1. Y$_2$Sc$_3$Sb$_2$ [C2/m]: r²SCAN+rVV10 C44 55.1 GPa, C55 34.1 GPa, C66 63.4 GPa, C15 5.8 GPa, C25 3.9 GPa, C35 9.6 GPa
2. MgV6O15 [Cm]: r²SCAN+U C44 40.7 GPa, C55 32.7 GPa, C66 45.2 GPa, C15 -12.7 GPa, C25 -11.9 GPa, C35 -6.2 GPa
3. Y$_6$Sb$_2$TeSe$_3$ [C2/m]: r²SCAN+rVV10 C11 174 GPa, C12 23.4 GPa, C13 29.3 GPa, C22 129 GPa, C23 71.7 GPa, C33 125 GPa
4. ordered YIn$_{0.75}$Al$_{0.25}$ [P4/mmm]: r²SCAN C11 76.7 GPa, C12 55.7 GPa, C13 56.9 GPa, C33 74.3 GPa, C44 53.3 GPa, C66 54.0 GPa
5. PtPS4 [P-1]: r²SCAN+rVV10 C24 3.6 GPa, C25 -6.3 GPa, C26 -4.9 GPa, C34 3.5 GPa, C35 -10.1 GPa, C36 -8.8 GPa
6. YInTe$_2$ [P2/m]: r²SCAN+rVV10 C46 0.6 GPa
7. TaVAl [Imma]: r²SCAN C11 262 GPa, C12 112 GPa, C13 115 GPa, C22 324 GPa, C23 102 GPa, C33 293 GPa
8. Sc2PtP [Amm2]: r²SCAN C44 49.5 GPa, C55 79.0 GPa, C66 87.6 GPa
9. ZrTiTe4 [P2/m]: r²SCAN+rVV10 C11 76.9 GPa, C12 18.1 GPa, C13 13.7 GPa, C22 79.8 GPa, C23 13.1 GPa, C33 34.7 GPa
10. BaRhBi [C2/m]: r²SCAN+rVV10 C11 63.1 GPa, C12 34.2 GPa, C13 24.7 GPa, C22 102 GPa, C23 33.8 GPa, C33 55.6 GPa
11. Ca$_8$RhAg$_2$ [C2/m]: r²SCAN C44 14.2 GPa, C55 10.6 GPa, C66 16.6 GPa, C15 2.7 GPa, C25 -0.2 GPa, C35 1.5 GPa
12. In$_3$AsS$_2$ [Immm]: r²SCAN C44 29.1 GPa, C55 36.3 GPa, C66 26.9 GPa
13. PtGaS [P2$_1$]: r²SCAN C11 223 GPa, C12 73.9 GPa, C13 84.0 GPa, C22 232 GPa, C23 69.0 GPa, C33 236 GPa
14. La$_4$RuSn$_2$ [C2/m]: r²SCAN C44 31.3 GPa, C55 18.2 GPa, C66 11.7 GPa, C15 -2.3 GPa, C25 -3.1 GPa, C35 -6.1 GPa
15. SrCo$_4$B$_4$ [P4$_2$/n]: r²SCAN C16 22.8 GPa
16. Ba4Mg(CN2)4F2 [P21/c]: r²SCAN C11 91.8 GPa, C12 48.2 GPa, C13 51.1 GPa, C22 94.0 GPa, C23 69.2 GPa, C33 90.6 GPa
17. Ca2Bi3 [Immm]: r²SCAN+rVV10 C44 6.0 GPa, C55 26.2 GPa, C66 18.1 GPa
18. La$_2$BiInO$_7$ [Imma]: r²SCAN C44 74.1 GPa, C55 74.4 GPa, C66 68.6 GPa
19. GaSe [C2/m]: r²SCAN+rVV10 C44 8.1 GPa, C55 26.2 GPa, C66 26.1 GPa, C15 2.7 GPa, C25 -11.9 GPa, C35 2.2 GPa
20. CuFeO3 [R-3]: r²SCAN+U C15 -3.5 GPa
21. ordered Ta$_{0.25}$Nb$_{0.75}$Mo [Pmmm]: r²SCAN C11 397 GPa, C12 149 GPa, C13 150 GPa, C22 329 GPa, C23 213 GPa, C33 329 GPa
22. Mg2Ru7O18 [P-1]: r²SCAN C24 -28.1 GPa, C25 10.4 GPa, C26 -34.4 GPa, C34 -6.7 GPa, C35 -7.6 GPa, C36 4.9 GPa
23. RhPd$_2$PtSn$_2$ [Pmc2$_1$]: r²SCAN C11 228 GPa, C12 153 GPa, C13 140 GPa, C22 258 GPa, C23 109 GPa, C33 188 GPa
24. Co$_3$Ga$_2$Ge$_2$ [Immm]: r²SCAN C44 83.8 GPa, C55 82.0 GPa, C66 59.2 GPa
25. BaRuO$_4$ [P2$_1$/c]: r²SCAN C46 -4.3 GPa
26. MgMnGe [P4/nmm]: r²SCAN C11 132 GPa, C12 25.7 GPa, C13 37.7 GPa, C33 144 GPa, C44 46.7 GPa, C66 35.7 GPa
27. Y$_2$Hf$_2$N$_3$ [C2/m]: r²SCAN C44 128 GPa, C55 107 GPa, C66 120 GPa, C15 49.6 GPa, C25 -4.3 GPa, C35 15.3 GPa
28. Ca2MgAu6 [P-3m1]: r²SCAN C11 94.9 GPa, C12 72.7 GPa, C13 80.0 GPa, C33 107 GPa, C44 14.6 GPa, C14 3.8 GPa
29. AgCuVO$_4$ [Pnma]: r²SCAN C44 18.2 GPa, C55 42.4 GPa, C66 34.4 GPa
30. Mg$_2$B$_{24}$C [P$\bar{4}$n2]: r²SCAN C11 523 GPa, C12 76.6 GPa, C13 56.9 GPa, C33 511 GPa, C44 200 GPa, C66 186 GPa
31. HfTa$_2$B$_4$ [Immm]: r²SCAN C11 592 GPa, C12 168 GPa, C13 107 GPa, C22 507 GPa, C23 150 GPa, C33 613 GPa
32. Th2N2S [P-3m1]: r²SCAN C11 224 GPa, C12 111 GPa, C13 79.3 GPa, C33 189 GPa, C44 76.8 GPa, C14 -3.0 GPa